Calculated properties

half-Heusler ErNiSb in F-43m, No. 216, Si_Sb center, 1 in every 8 substituted by DFT-PBEsol => ΔE_sub 1.15 eV
2H-MoSe2, Hf_Mo center, 1 in every 8 substituted by DFT (LDA) (remark: doubtful: it includes the strain energy of another functional's geometry) => ΔE_sub -0.31 eV
fergusonite LuTaO4 in C2/c, No. 15, Fe_Ta center, 1 in every 4 substituted by r2SCAN+rVV10 (remark: doubtful: it includes the strain energy of another functional's geometry) => ΔE_sub 7.89 eV
Ca2NI in P6_3/mmc, No. 194, La_Ca center, 1 in every 16 substituted by DFT (LDA) (remark: doubtful: it includes the strain energy of another functional's geometry) => ΔE_sub 0.37 eV
fergusonite YNbO4 in C2/c, V substituting for Y, 1 in 8 by DFT-PBEsol => ΔE_sub 5.70 eV
Zr3Pd4Ge2Si2 in C2/m, No. 12, Sb_Si center, 1 in every 6 substituted by r2SCAN+SOC (remark: doubtful: it includes the strain energy of another functional's geometry) => ΔE_sub 1.11 eV
NiAs-type AuSn, Cu_Au center, 1 in every 16 substituted by DFT (r2SCAN) => ΔE_sub 0.29 eV
Ag2HgGeSTe3 in Cm, P substituting for S, 1 in 4 by r2SCAN+SOC (remark: doubtful: it includes the strain energy of another functional's geometry) => ΔE_sub 1.07 eV
ordered W0.5Mo0.5Si in P4mm, No. 99, Ta_Mo center, 1 in every 8 substituted by MACE-MPA-0 (machine-learned potential) => ΔE_sub 0.10 eV
Rh2CuSi in Fm-3m, Ru substituting for Rh, 1 in 16 by r2SCAN+SOC (remark: doubtful: it includes the strain energy of another functional's geometry) => ΔE_sub 0.71 eV
zircon-type LuVO4, Na_Lu center, 1 in every 6 substituted by vdW-DF (remark: doubtful: it includes the strain energy of another functional's geometry) => ΔE_sub 8.97 eV
Zr3GaN2 in P6_3/mmc, No. 194, P_N center, 1 in every 12 substituted by r2SCAN+SOC (remark: doubtful: it includes the strain energy of another functional's geometry) => ΔE_sub 2.37 eV